Computed values

Formula	Space group	Functional	Volume of the unit cell [Å³]	Number of formula units Z
ZnMgTe2	Pmn21, No. 31	r²SCAN+SOC	249.2	2